## GaInSe2, freestanding sheet, bilayer, parallel stacking, Se over Se
r2SCAN+D3(BJ) results
a-axis lattice constant: 3.874 Å
mean NN distance: 2.555 Å
thickness t measured between outermost atomic centres: 14.03 Å
centre-to-centre interlayer spacing: 8.953 Å

## CmSI (R-3m)
r2SCAN+rVV10 results
size of the spin moment μS per curium atom with spin-orbit interaction included: 6.51 μB

## Sc5S6 (C2/m)
r²SCAN results
elongation ratio of the Wulff shape: 1
Wulff shape flatness: 1
largest {hkl} Wulff area fraction: 67 %
weighted surface energy γ̄ (Wulff shape): 0.616 J m-2
E_f of a 5 nm nanoparticle: -2.104 eV atom⁻¹
particle sphericity from the Wulff construction: 0.81

## ZrRh3 on AlN(000-1)
r²SCAN results
interfacial energy σ: 1.94 J m-2

## La2Pt6Sb (C2/m)
r²SCAN results
ε2^inter(0.5 eV): 57
ε2^inter(0.75 eV): 52
ε2^inter(1 eV): 38
ε2^inter(1.25 eV): 32
ε2^inter(1.5 eV): 25
ε2^inter(2 eV): 19

## H3NO3S (Pbca)
r2SCAN+rVV10 results
conduction-band density-of-states effective mass: 0.54 m_0
effective density of states at the conduction band edge at 300 K: 9.8e+18 cm⁻³
energy separation to the next conduction band: 1.13 eV
effective mass of holes: 28 m_0
hole DOS mass mdh: 30 m_0
NV (300 K): 4.2e+21 cm⁻³

## Cs2Se3V (Cmcm)
r2SCAN+rVV10 results
principal component of the electric field gradient at the cesium site: -6.25 ×10²¹ V/m²
asymmetry parameter of the electric field gradient at Cs: 0.93
absolute value of the nuclear quadrupole coupling constant of cesium: 0.518 MHz
max. NQR freq. (Cs): 0.101 MHz
principal component of the electric field gradient at the vanadium site: 8.17 ×10²¹ V/m²
asymmetry parameter of the electric field gradient at V: 0.01

## strontium selenate (SrSeO4) (P21/c), temperature: 300 K
r²SCAN results
lattice thermal conductivity κL of an individual 100 nm crystallite along the a axis: 1.6 W/m-K
κL ∥ b (within one 100 nm grain): 1.3 W/m-K
c-axis κph within one 100 nm crystallite: 1.4 W/m-K

## Ni4O8Sr (R-3m)
r2SCAN+U results
magnetic moment: 0.0 Bohr magnetons per atom

## AgMnRhSn (F-43m)
MACE-MPA-0 (machine-learned potential) results
V/N: 17 Å^3/atom

## Rb6OBr4 (R-3c)
r2SCAN+rVV10 and r2SCAN results
conduction-band Fröhlich electron–phonon coupling constant: 3.31
polaron binding energy E_pol (electron): 70 meV
electron effective mass including polaronic renormalisation: 0.78 m_0
valence-band Fröhlich constant: 22.7
mean energy of the longitudinal polar phonons: 20 meV

## CuLiO2 (P21/c)
r2SCAN+U+rVV10 results
shear elastic modulus: 65 GPa
modulus of elasticity in tension: 159 GPa

## rhombohedral barium titanium oxide (R3m), Cr replacing Ti, x_Cr = 11.1%
r²SCAN results
a-axis lattice constant: 5.666 Å
lattice parameter c: 6.970 Å
doped-site bond distance d_avg, averaged over the 6 nearest neighbours: 1.981 Å
volume change per atom: -0.827 %

## Cu2O3Zr (P-1)
r²SCAN results
largest atomic magnetic moment: 0.60 μB
saturation magnetisation μ_0M_s: 0.00 T
abs(P(EF)): 0.00 %
min(E_non-FM) − EFM: -24 meV per magnetic atom

## MoPt2-type Pt2V, (010) plane strained biaxially by -0.75%
HSEsol results
lowest optical phonon frequency at Γ (imaginary shown as negative): 114.7 cm-1

## La2RhGa3 (Cm)
r²SCAN results
width of the hyperbolic frequency range: 0.00 eV
absorptive part ε2 of the interband dielectric function averaged from 800 to 2500 nm: 46